DFT results

crystal	space group	functional	result
FeMnAc2O6	Cmmm	r²SCAN+U	electron density of states mass 2.1 m_e; effective density of conduction states at 300 K 7.5e+19 per cm³; distance to the next conduction band of its spin 0.53 eV; hole mass 0.77 m_e; hole density of states mass 2.4 m_e; effective density of valence states at 300 K 9.3e+19 per cm³
VNa3Br6	C2	r²SCAN+U+rVV10	electron density of states mass 3.5 m_e; effective density of conduction states at 300 K 1.7e+20 per cm³; distance to the next conduction band of its spin 1.24 eV; distance to the conduction bottom of the other spin 1.28 eV; hole mass 4.4 m_e; hole density of states mass 3.2 m_e
HfNF	P21/c	r²SCAN	electron density of states mass 1.7 m_e; effective density of conduction states at 300 K 5.7e+19 per cm³; distance to the next conduction band 0.07 eV; hole mass 0.86 m_e; hole density of states mass 4.8 m_e; effective density of valence states at 300 K 2.6e+20 per cm³
monoclinic YLiO2	-	r²SCAN	electron density of states mass 0.50 m_e; effective density of conduction states at 300 K 8.9e+18 per cm³; distance to the next conduction band 1.06 eV; hole mass 1.9 m_e; hole density of states mass 5.8 m_e; effective density of valence states at 300 K 3.5e+20 per cm³
CaRb6Cl8	R-3	r²SCAN+rVV10	electron density of states mass 0.48 m_e; effective density of conduction states at 300 K 8.2e+18 per cm³; distance to the next conduction band 1.20 eV; hole mass 16 m_e; hole density of states mass 20 m_e; effective density of valence states at 300 K 2.3e+21 per cm³
K3Sm(PO4)2	P21/m	r²SCAN	electron density of states mass 0.85 m_e; effective density of conduction states at 300 K 2e+19 per cm³; distance to the next conduction band 0.35 eV; hole mass 11 m_e; hole density of states mass 16 m_e; effective density of valence states at 300 K 1.7e+21 per cm³
C22H4F8O2	P-1	r²SCAN+rVV10	electron density of states mass 3.4 m_e; effective density of conduction states at 300 K 1.6e+20 per cm³; distance to the next conduction band 0.50 eV; hole mass 9.8 m_e; hole density of states mass 7.9 m_e; effective density of valence states at 300 K 5.6e+20 per cm³
C13H14Cl2N4OZn	P2/c	r²SCAN+rVV10	electron density of states mass 7.1 m_e; effective density of conduction states at 300 K 4.7e+20 per cm³; distance to the next conduction band 0.00 eV; hole mass 13 m_e; hole density of states mass 12 m_e; effective density of valence states at 300 K 1e+21 per cm³
SrMnP2O8	P-3	r²SCAN+U	electron density of states mass 23 m_e; effective density of conduction states at 300 K 2.7e+21 per cm³; distance to the next conduction band of its spin 0.00 eV; distance to the conduction bottom of the other spin 0.70 eV; hole mass 4.3 m_e; hole density of states mass 4.8 m_e
Ru3LaBa4O12	C2/m	r²SCAN	electron density of states mass 4.7 m_e; effective density of conduction states at 300 K 2.6e+20 per cm³; distance to the next conduction band of its spin 0.04 eV; hole mass 13 m_e; hole density of states mass 10 m_e; effective density of valence states at 300 K 8.1e+20 per cm³
Tl2GaAlS4	I-4	r²SCAN+rVV10	electron density of states mass 1.1 m_e; effective density of conduction states at 300 K 2.8e+19 per cm³; distance to the next conduction band 0.52 eV; hole mass 0.62 m_e; hole density of states mass 0.95 m_e; effective density of valence states at 300 K 2.3e+19 per cm³
AgTe2F11	Ima2	r²SCAN	electron density of states mass 9.0 m_e; effective density of conduction states at 300 K 6.7e+20 per cm³; distance to the next conduction band 0.12 eV; hole mass 3.5 m_e; hole density of states mass 3.6 m_e; effective density of valence states at 300 K 1.7e+20 per cm³